Simulation summary

r2SCAN+U shifted to the HSE06 gap run on MgNb₂V₂O₈ in C2 finished: calculated absorption threshold measured from the band-gap energy = 0.05 eV, energy at which direct absorption first reaches 10 per micrometre = 2.29 eV, optical absorption coefficient for vertical transitions at a wavelength of 589 nm = 0.00 per μm, ideal solar cell efficiency η (thickness L = 0.5 μm, direct absorption) = 17.5 %
HSE06+D3 run on Be₃ZnPo₄ in Pmn2₁ finished: calculated minimum direct band gap = 2.09 eV, calculated band gap with SOC = 1.13 eV, mass density = 7.68 g/cc
r²SCAN run on K₂V₈O₂₁ in C2/m finished: average net Bader charge per K atom = 0.90 e, average net Bader charge per V atom = 2.31 e, average net Bader charge per O atom = -0.97 e
r2SCAN+rVV10 run on nickel(111)/carbon(111) (diamond structure) interface finished: interface distance d_int = 1.86 Å
r²SCAN run on Hg₇P₆Br₄ in P2₁/c finished: elastic stiffness C44 = 18.1 GPa, elastic stiffness C55 = 19.0 GPa, elastic stiffness C66 = 20.9 GPa, elastic stiffness C15 = 4.9 GPa, elastic stiffness C25 = 4.0 GPa, elastic stiffness C35 = -4.1 GPa
r2SCAN+rVV10 run on K₂NaInAs₂ in Ibam finished: ratio of bulk modulus to shear modulus = 1.72, longitudinal speed of sound = 3.58 km/s, shear wave velocity = 2.05 km/s, Debye sound velocity vD = 2.27 km/s, Debye temperature = 221 K, theoretical minimum κL = 0.46 W/(m K)
r2SCAN+rVV10 run on MgZn₂Te₃ in Cc finished: bulk modulus = 47 GPa
HSE06, as a correction to r2SCAN+rVV10 run on Cd₂SbBr (101) surface in I4̄2d (remark: from the mean of two faces 0.3 eV apart) finished: surface ionisation potential at the HSE06 level = 5.57 eV, HSE06 electron affinity of the most stable surface = 4.30 eV
r2SCAN+rVV10 run on KNa₃Al₄Se₆ (001) surface in C2/m finished: surface energy = 0.55 J m-2
r2SCAN+rVV10 run on TlCu₂MnTe₄ in I4̄2m finished: magnetization = 0.20 T, spin polarization at EF = 99 %
r2SCAN with spin–orbit coupling run on half-Heusler ScNiBi, p-type transport (remark: The undoped crystal's own electrons and holes change the coefficient by 10 μV/K or more up to 10¹⁸ per cm³ at 300 K, up to 10²⁰ at 600 K and up to 10²⁰ at 900 K, and the second set's often at heavier doping and lower temperature too. Those values, of which some even have their sign reversed, hang on the gap, and on giving electrons and holes the same relaxation time. HSE06 gives these bands a gap of 0.18 eV) finished: maximum PF/τ at 300 K = 7.5 ×10¹⁰ W/(m K² s), maximum PF/τ at 600 K = 21 ×10¹⁰ W/(m K² s), maximum PF/τ at 900 K = 36 ×10¹⁰ W/(m K² s)
r²SCAN run on CsCaVO₄ in P2₁/m finished: average net Bader charge per Cs atom = 0.88 e, average net Bader charge per Ca atom = 1.61 e, average net Bader charge per V atom = 2.20 e, average net Bader charge per O atom = -1.17 e